Formula; Theory; Remark; Vibrational entropy S_vib at 300 K [k_B per atom]; Zero-point vibrational energy [meV atom⁻¹]
non-crystalline 40.9Al2O3·48.5HfO2·10.6Ta2O5; r2SCAN+rVV10; a learned potential made the glass; 2.02; 79.9